{"compound": "NiAg2SnTe4", "space_group": "I-42m, tetragonal", "method": "PBEsol+DMFT", "Sommerfeld coefficient γ [mJ/(mol K²)]": 19.344}
{"compound": "Ta5Nb4Sn2", "space_group": "P-1", "method": "r²SCAN", "formation energy relative to the convex hull [meV atom⁻¹]": 129, "cohesive energy [eV/atom]": 6.57, "N(EF) [per eV per atom]": 0.81, "bare electronic specific heat coefficient γ [mJ/(mol K²)]": 20.9, "mass density [g cm⁻³]": 12.18, "formation energy per atom including spin-orbit coupling [eV/atom]": -0.023}
{"compound": "Sr4NiSb3O12", "space_group": "Im-3m, cubic", "method": "r2SCAN+U", "formation energy relative to the convex hull [meV atom⁻¹]": 82, "N(EF) [per eV per atom]": 0.11, "bare electronic specific heat coefficient γ [mJ/(mol K²)]": 5.0, "mass density [g cm⁻³]": 6.07, "formation energy per atom including spin-orbit coupling [eV/atom]": -2.294}
{"compound": "Rb5Ce2Cl12", "space_group": "C2/m", "method": "r2SCAN+U", "formation energy relative to the convex hull [meV atom⁻¹]": 58, "N(EF) [per eV per atom]": 0.58, "bare electronic specific heat coefficient γ [mJ/(mol K²)]": 26.0, "mass density [g cm⁻³]": 2.99}